Computed values

1. tetragonal Cu2 O4 Zn1 in I4₁/a: DFT (r2SCAN) conventional cell volume 270.2 Å³, number of atoms in the cell 28
2. monoclinic Ge2 Se3 Sn1 in Cm: DFT (PBE) volume of the conventional unit cell 305.0 Å³, number of formula units Z 2
3. orthorhombic Al3 N4 Sc1 in Amm2: hybrid DFT (HSE06) unit cell volume (16 atoms) 182.1 Å³, volume per atom 11.38 Å³
4. tetragonal Au1 Mg1 Sc2 in P4/mmm: SCAN+rVV10 unit-cell volume 81.94 Å³, number of formula units Z 1
5. trigonal Ba1 Bi2 Mg2 in P3̄m1: DFT (PBEsol) cell volume 166.5 Å³, number of formula units Z 1
6. orthorhombic Al1 Mg6 Sn1 in Amm2: DFT (r2SCAN) volume of the conventional unit cell 346.7 Å³, number of atoms in the cell 16
7. cubic Co7 Mn1 in Fm3̄m: DFT (r2SCAN) unit cell volume (32 atoms) 356.8 Å³
8. CuInW2O8 in C2/c: DFT (r2SCAN) volume of the conventional unit cell (48 atoms) 555.4 Å³, volume per atom 11.57 Å³
9. SrCaFe2O5 in P212121: DFT (r2SCAN) volume of the conventional unit cell (36 atoms) 464.4 Å³, volume per atom 12.90 Å³
10. trigonal Al1 In1 N2 in P3m1: DFT (PBE) volume of the unit cell 106.1 Å³, number of formula units Z 2
11. tetragonal Bi3 O2 Pb7 in I4/mmm: DFT (r2SCAN) unit cell volume (Z = 2) 682.8 Å³
12. orthorhombic As1 In5 N1 P3 in Imm2: DFT (PBEsol) unit cell volume 471.2 Å³, number of atoms in the cell 20
13. rhombohedral Ba7 Hf1 O21 Sn6 in R3̄: hybrid DFT (HSE06) unit cell volume (hexagonal axes) 1477 Å³, number of atoms in the cell 105
14. tetragonal Cu1 Mn2 O4 in P4₁22: DFT (r2SCAN) unit cell volume (28 atoms) 291.8 Å³
15. InGaAsP in Cm: DFT (PBE) volume of the conventional unit cell (32 atoms) 799.4 Å³
16. rhombohedral Cd1 Se2 Zn1 in R3m: DFT (PBEsol) cell volume V (hexagonal axes, 12 atoms) 302.8 Å³
17. orthorhombic B4 Sc1 V1 in Immm: DFT (PBEsol) volume of the unit cell 103.1 Å³, number of formula units Z 2
18. triclinic Re1 Te2 in P1̄: r2SCAN+rVV10 cell volume 309.6 Å³, number of atoms in the cell 12
19. monoclinic Bi1 Se2 in C2/m: rVV10 unit-cell volume (Z = 8) 697.7 Å³, volume per atom 29.07 Å³
20. trigonal Al6 Cu3 Ru1 in P3m1: mBEEF unit-cell volume 147.1 Å³, number of formula units Z 1
21. tetragonal Ag1 Ba2 C1 Ru1 in P4/mmm: DFT (PBEsol) unit cell volume 127.3 Å³, number of atoms in the cell 5
22. ZnTe in F-43m: DFT (LDA) unit-cell volume 216.8 Å³, number of atoms in the cell 8, volume per atom 27.11 Å³
23. c-BN: PBE+D4 cell volume V 46.96 Å³, number of formula units Z 4
24. monoclinic F1 O3 S1 Tb1 in P2₁/m: DFT (r2SCAN) unit cell volume 195.0 Å³, number of formula units Z 2